DFT results

Crystal, Space group, Theory, Remark, Result
MgZn5Se6, "Pmm2, no. 25", PET-OMAD-S (machine-learned potential), -, unit cell volume (Z = 1) 275.6 Å³
Cu2Al5, "P-1, no. 2", LDA, -, cell volume V 100.3 Å³; number of formula units Z 1; volume per atom 14.33 Å³
AsS2, "C2/m, no. 12", r2SCAN+D3(BJ), -, unit-cell volume 247.2 Å³; number of atoms in the cell 12; volume per atom 20.60 Å³
YAuAl4, "Cmcm, no. 63", r2SCAN, -, cell volume V (Z = 4) 449.5 Å³
Fe4Pd5, "I4/mmm, no. 139", HSE06, doubtful: it relaxed to a cell whose proportions differ from the given one's by over 8%, unit cell volume 256.6 Å³; number of formula units Z 2
Sr2ZrAu3Sb4, "P-4m2, no. 115", r2SCAN, -, unit cell volume 262.3 Å³; number of formula units Z 1
K2Th2PuTe6, "C2/m, no. 12", r2SCAN+rVV10, -, unit cell volume 873.4 Å³; number of atoms in the cell 22
In5AsAlP7, "R3m, no. 160", GFN1-xTB (tight binding), -, "conventional cell volume (hexagonal axes, 42 atoms) 1036 Å³; volume per atom 24.66 Å³"
SiO2, "P21/c, no. 14", r2SCAN+D3(BJ)-ATM, -, unit cell volume (24 atoms) 327.0 Å³
Ga3As2Sb, "P3m1, no. 156", PBE, -, unit cell volume (6 atoms) 155.8 Å³; volume per atom 25.96 Å³
Cr4SeS7, "Cm, no. 8", r2SCAN+rVV10, -, cell volume V 401.9 Å³; number of formula units Z 2
Sr2CuO2ClBr, "I4mm, no. 107", AM05, -, cell volume V (Z = 2) 262.9 Å³
Zr5CN4, "I4/m, no. 87", LDA, -, volume of the unit cell (20 atoms) 236.7 Å³; volume per atom 11.84 Å³
MgB2Se4, "I-4, no. 82", r2SCAN+rVV10, -, conventional cell volume 272.0 Å³; number of atoms in the cell 14; volume per atom 19.43 Å³
Ag2ZnSiTe4, I-42m, r2SCAN, -, volume of the conventional unit cell 478.9 Å³; number of formula units Z 2
K2ZnI4, P21/m, PBE, -, unit cell volume (Z = 2) 621.3 Å³; volume per atom 44.38 Å³